First-principles data

r²SCAN gives Nb2Ni2In (P4/mbm) an electrons per atom (filled shells, Nb 4d) of 4.3, a band centre from the Fermi level (filled shells, Nb 4d) of -2.72 eV, an electrons per atom (filled shells, Ni 3d) of 8.8, a band centre from the Fermi level (filled shells, Ni 3d) of -2.63 eV, an electrons per atom (filled shells, In 5s) of 1.0 and a band centre from the Fermi level (filled shells, In 5s) of -6.98 eV. r²SCAN predicts that Mg4CuIn (C2/c) has a states at the Fermi level of 0.33 per eV per atom. r²SCAN with HSE06 band edges gives a Na_Ca center in CaF2 (calcium difluoride) (Fm-3m) (in the growth limit that most favours this defect) (remark: further charges may be stable) a formation energy with Fermi level in mid gap of -1.53 eV. r²SCAN predicts that BaZrN2 (P4/nmm) has a lattice thermal conductivity along a at 300 K by the Boltzmann equation in r2SCAN of 5.69 W/(m K), a lattice thermal conductivity along b at 300 K by the Boltzmann equation in r2SCAN of 5.69 W/(m K), a lattice thermal conductivity along c at 300 K by the Boltzmann equation in r2SCAN of 3.20 W/(m K), a free path beyond which half of the heat is carried at 300 K by the Boltzmann equation in r2SCAN of 7.6 nm, a mean lattice thermal conductivity with one isotope of each element at 300 K by the Boltzmann equation in r2SCAN of 4.89 W/(m K) and a share of the heat-carrying phonons' scattering that is by four-phonon collisions at 300 K by the Boltzmann equation in r2SCAN of 11.7 %.